Computed values

Task: estimate the LDA result for Mn₅Ru [Amm2, No. 38].
Answer: volume of the unit cell (Z = 2) 127.3 Å³

Q: What does PET-OMAD-S (machine-learned potential) give for BeCu₂SiS₄ [I4̄2m, No. 121]?
A: The cell volume (Z = 2) is 260.1 Å³.

Task: estimate the BLYP result for LuGa3 [Pm-3m].
Answer: volume of the conventional unit cell (Z = 1) 80.96 Å³

Task: estimate the PBEsol result for KNa2Sb [Fm-3m].
Answer: conventional cell volume (Z = 4) 451.9 Å³

Q: What does LDA give for CoSi [Pnma]?
A: The unit cell volume (8 atoms) is 88.76 Å³.

Q: What does optPBE-vdW give for C14 Be₂W?
A: The unit-cell volume is 127.0 Å³ and the number of atoms in the cell is 12.

Q: What does PBEsol give for PbSn₃Te₃Se [Amm2, No. 38]?
A: The unit-cell volume (Z = 2) is 486.6 Å³ and the volume per atom is 30.41 Å³.

Task: estimate the PBEsol result for tin diselenide [I4/m, No. 87].
Answer: unit cell volume 739.0 Å³, number of atoms in the cell 24 and volume per atom 30.79 Å³

Q: What does MS-PBEl give for In₃Al₃PN₅ [P3m1, No. 156]?
A: The volume of the unit cell is 173.2 Å³ and the number of formula units Z is 1.

Q: What does rigid-ion Morse (force field) give for BaAl₂ZrO₆ [R32, No. 155]?
A: The conventional cell volume (hexagonal axes) is 327.8 Å³ and the number of atoms in the cell is 30.

Q: What does PBEsol give for NbP [I41md]?
A: The unit-cell volume (Z = 4) is 125.0 Å³.

Task: estimate the r2SCAN+rVV10 result for LaPd₂In [P6₃/mmc, No. 194].
Answer: unit cell volume 173.9 Å³, number of formula units Z 2 and volume per atom 21.74 Å³

Q: What does LDA give for calcium stannate [Pnma, No. 62]?
A: The unit cell volume is 241.0 Å³, the number of atoms in the cell is 20 and the volume per atom is 12.05 Å³.

Q: What does r2SCAN give for NaCd2ZnF8 [Cmmm]?
A: The volume of the conventional unit cell (Z = 2) is 333.4 Å³.

Q: What does MACE-MPA-0 (machine-learned potential) give for Cs₂KRbTe₂ [P4̄m2, No. 115]?
A: The unit cell volume is 326.2 Å³ and the number of atoms in the cell is 6.

Task: estimate the HSE06 result for BaPtIrGe₂ [I4̄m2, No. 119].
Answer: unit cell volume 217.6 Å³ and number of formula units Z 2

Q: What does SevenNet-0 (machine-learned potential) give for HfZrCu6B [P4mm]?
A: The cell volume is 121.1 Å³, the number of formula units Z is 1 and the volume per atom is 13.46 Å³.

Q: What does PBE give for Mg2CdHgTe4 [Cm]?
A: The unit cell volume is 567.5 Å³ and the number of formula units Z is 2.

Q: What does PBEsol give for zirconium silicate [C2, No. 5] (remark: doubtful)?
A: The conventional cell volume is 560.2 Å³ and the number of formula units Z is 4.

Q: What does CHGNet 0.3.0+D3(BJ) (machine-learned potential) give for stannite copper zinc germanium selenide?
A: The unit cell volume (16 atoms) is 342.9 Å³.

Q: What does r2SCAN+U give for Fe2ZrO5 [Cmcm]?
A: The cell volume V is 397.4 Å³, the number of formula units Z is 4 and the volume per atom is 12.42 Å³.

Q: What does PET-MAD-S 1.6+D3(BJ) (machine-learned potential) give for gallium(II) sulfide [R3m, No. 160]?
A: The unit-cell volume (hexagonal axes, 12 atoms) is 256.1 Å³.

Task: estimate the PBE result for WNiAu [P6₃/mmc, No. 194].
Answer: conventional cell volume (6 atoms) 86.82 Å³ and volume per atom 14.47 Å³

Task: estimate the r2SCAN+rVV10 result for Zn₆In₅GaAs₆Te₆ [Pmm2, No. 25].
Answer: unit-cell volume (Z = 1) 662.4 Å³ and volume per atom 27.60 Å³

Q: What does r2SCAN give for CaCu₄Si₃ [P4/mmm, No. 123]?
A: The conventional cell volume is 121.0 Å³ and the number of atoms in the cell is 8.

Task: estimate the SOGGA result for Ag5Al [Cmmm].
Answer: volume of the conventional unit cell (12 atoms) 193.7 Å³ and volume per atom 16.14 Å³

Task: estimate the HSE06 result for Au2CdSiSe3Te [Cm].
Answer: cell volume V (16 atoms) 425.7 Å³

Task: estimate the r2SCAN result for LiSrZr₂F₁₁ [C2/m, No. 12].
Answer: unit cell volume 450.0 Å³ and number of atoms in the cell 30

Task: estimate the r2SCAN+rVV10 result for SrPdAlSi₂ [I4̄m2, No. 119].
Answer: volume of the unit cell (Z = 2) 185.0 Å³

Task: estimate the r2SCAN+SOC result for Ca₄TaSbN₆ [C2, No. 5].
Answer: unit-cell volume 376.3 Å³ and number of atoms in the cell 24

Q: What does r2SCAN give for rutile tungsten dioxide?
A: The unit cell volume is 66.53 Å³ and the number of atoms in the cell is 6.

Task: estimate the PBEsol result for PtNi₃Ge₄ [Pm, No. 6].
Answer: unit cell volume 111.1 Å³ and number of atoms in the cell 8